Q: What does r²SCAN+rVV10, harmonic give for NaNbOBr4 in P1?
A: The zero-point energy by r2SCAN is 32.1 meV per atom, the vibrational entropy at 298 K by r2SCAN is 270.9 J/(mol K) and the harmonic heat capacity at 298 K by r2SCAN is 161.0 J/(mol K).

Task: estimate the r²SCAN, harmonic result for Be2NbN3 in Cc.
Answer: zero-point energy by r2SCAN 95.9 meV per atom and vibrational entropy at 298 K by r2SCAN 71.4 J/(mol K)

Q: What does r²SCAN, harmonic give for K3TlF4 in R3m?
A: The zero-point energy by r2SCAN is 26.3 meV per atom, the vibrational entropy at 298 K by r2SCAN is 303.2 J/(mol K) and the harmonic heat capacity at 298 K by r2SCAN is 190.4 J/(mol K).